DFT results

With DFT-r2SCAN, we obtain for Y7In3N2 in I4/mmm a bulk modulus of 77 GPa.
Calculations on Ca₃Au₄Sn in #166 with DFT-r2SCAN yield a bulk modulus of 62 GPa.
With DFT-PBEsol, we obtain for Lu₂VMnC₃ in #8 a bulk modulus of 169 GPa.
Calculations on ordered Hf₀.₂₅Zr₀.₇₅Ru in #166 with DFT-r2SCAN yield a bulk modulus of 196 GPa.
Calculations on TiVIr2 in Cmcm with DFT-r2SCAN yield a bulk modulus of 253 GPa.
With DFT-r2SCAN, we obtain for FeCo₂ in #139 a bulk modulus of 200 GPa.
With r2SCAN+U, we obtain for Li₃MoO₄ in #7 a bulk modulus of 84 GPa.
With DFT-PBEsol, we obtain for ordered FrK₂I₂Br₀.₅Cl₀.₅ in #8 a bulk modulus of 12 GPa.
With DFT-r2SCAN, we obtain for Ba₂RuH₆ in #225 a bulk modulus of 44 GPa.
With DFT-r2SCAN, we obtain for RhPt₂Ge₃ in #167 a bulk modulus of 171 GPa.
Calculations on NdNiGa₂ in #65 with DFT-r2SCAN yield a bulk modulus of 98 GPa.
With DFT-r2SCAN, we obtain for Ca₆ON₂F₃ in #12 a bulk modulus of 70 GPa.
Calculations on CaInAlCl5F in P1 with DFT-PBEsol yield a bulk modulus of 16 GPa.
Calculations on LiBa₃Ti₅Ta₃O₂₁ in #36 with DFT (LDA) yield a bulk modulus of 162 GPa.
Calculations on ZnInSbF₆ in #143 with r2SCAN+rVV10 yield a bulk modulus of 20 GPa.
With r2SCAN+rVV10, we obtain for Ag₂Se in #129 a bulk modulus of 33 GPa.